Computed values

[r2SCAN meta-GGA] Mg₆Ni₁₆Ge₇ [Fm3̄m, cubic]: ε′(633 nm) = -9.2, imaginary permittivity ε″ at 633 nm = 15
[r2SCAN meta-GGA] Y₃Mg₃NiPt₂ [P6̄2m, hexagonal]: ε′(633 nm) = -0.16, imaginary permittivity ε″ at 633 nm = 21
[r2SCAN meta-GGA] LaAuSn [P6₃/mmc, hexagonal]: ε′(633 nm) = 1.6, imaginary permittivity ε″ at 633 nm = 14
[r2SCAN meta-GGA] Sr2Ni4SnAs3 [P-4m2]: ε′(633 nm) = -3.7, imaginary permittivity ε″ at 633 nm = 9.8
[r2SCAN+rVV10] Sn₂SbSe₆ [C2/m, monoclinic]: ε′(633 nm) = 9.5, imaginary permittivity ε″ at 633 nm = 2.9
[r2SCAN meta-GGA] Ba3ZnGa2 [Cmmm]: ε′(633 nm) = -11, imaginary permittivity ε″ at 633 nm = 14
[r2SCAN meta-GGA] Hf₁₀Ga₃Sb₃ [P6̄2m, hexagonal]: ε′(633 nm) = 3.6, imaginary permittivity ε″ at 633 nm = 22
[r2SCAN meta-GGA] Sc₃MgIn₄ [I4/mmm, tetragonal]: ε′(633 nm) = 2.4, imaginary permittivity ε″ at 633 nm = 20
[r2SCAN meta-GGA] Ag₃Au₁₂Al [P4/mmm, tetragonal]: ε′(633 nm) = -14, imaginary permittivity ε″ at 633 nm = 3.7
[r2SCAN meta-GGA] Heusler-type trimanganese silicide: ε′(633 nm) = 13, imaginary permittivity ε″ at 633 nm = 13
[r2SCAN meta-GGA] LaMgCd₂ [Fm3̄m, cubic]: ε′(633 nm) = -7.9, imaginary permittivity ε″ at 633 nm = 18
[r2SCAN meta-GGA] ScNbCoRu [F4̄3m, cubic]: ε′(633 nm) = 12, imaginary permittivity ε″ at 633 nm = 24
[r2SCAN meta-GGA] Y₄SnC₂Bi [P6̄m2, hexagonal]: ε′(633 nm) = -0.96, imaginary permittivity ε″ at 633 nm = 14
[r2SCAN meta-GGA] Ni3Ga2Al [P-3m1]: ε′(633 nm) = 1.2, imaginary permittivity ε″ at 633 nm = 7.2
[r2SCAN meta-GGA] Hf₂Ni₂Ir₂ZnAl [P4̄m2, tetragonal]: ε′(633 nm) = 2.0, imaginary permittivity ε″ at 633 nm = 10
[r2SCAN meta-GGA] PdCu₂Ga₈ [C2/m, monoclinic]: ε′(633 nm) = -28, imaginary permittivity ε″ at 633 nm = 29
[r2SCAN meta-GGA] Y₂Rh₃Sb [P6₃/mmc, hexagonal]: ε′(633 nm) = 2.8, imaginary permittivity ε″ at 633 nm = 27
[r2SCAN meta-GGA] Ta₆GaAl [R3̄, rhombohedral]: ε′(633 nm) = 2.4, imaginary permittivity ε″ at 633 nm = 27
[r2SCAN meta-GGA] Pd₆In₅Sn [Cmmm, orthorhombic]: ε′(633 nm) = -6.2, imaginary permittivity ε″ at 633 nm = 11
[r2SCAN meta-GGA] MgHf₂Ir₃ [P4/mmm, tetragonal]: ε′(633 nm) = 0.72, imaginary permittivity ε″ at 633 nm = 22
[r2SCAN meta-GGA] Nb3Rh2Pd [P4/mmm]: ε′(633 nm) = -5.7, imaginary permittivity ε″ at 633 nm = 31
[r2SCAN meta-GGA] LaZrAu₂Ga₂ [P6̄m2, hexagonal]: ε′(633 nm) = 5.7, imaginary permittivity ε″ at 633 nm = 17
[r2SCAN meta-GGA] TiVMoIr [F4̄3m, cubic]: ε′(633 nm) = -2.8, imaginary permittivity ε″ at 633 nm = 33
[r2SCAN meta-GGA] LaAgCd [P6̄m2, hexagonal]: ε′(633 nm) = -13, imaginary permittivity ε″ at 633 nm = 13
[r2SCAN meta-GGA] SrRh3Cu2 [P6/mmm]: ε′(633 nm) = -14, imaginary permittivity ε″ at 633 nm = 24
[r2SCAN meta-GGA] Ca₂BiPdO₆ [P2₁/c, monoclinic]: ε′(633 nm) = 5.5, imaginary permittivity ε″ at 633 nm = 4.2
[r2SCAN+rVV10] PtAu₂Bi₄ [Cmmm, orthorhombic]: ε′(633 nm) = -3.1, imaginary permittivity ε″ at 633 nm = 17
[r2SCAN meta-GGA] Nd3Zn11 [Immm]: ε′(633 nm) = -6.5, imaginary permittivity ε″ at 633 nm = 23
[r2SCAN meta-GGA] Ho₂Mo₃Si₄ [P2₁/c, monoclinic]: ε′(633 nm) = 6.9, imaginary permittivity ε″ at 633 nm = 19
[r2SCAN meta-GGA] HfZrAuIn [P4mm, tetragonal]: ε′(633 nm) = -2.3, imaginary permittivity ε″ at 633 nm = 13
[r2SCAN meta-GGA] Tm₃Ni₆Si₂ [Im3̄m, cubic]: ε′(633 nm) = -13, imaginary permittivity ε″ at 633 nm = 30
[r2SCAN meta-GGA] YAg₂GeSe₄ [Cm, monoclinic]: ε′(633 nm) = 7.9, imaginary permittivity ε″ at 633 nm = 2.4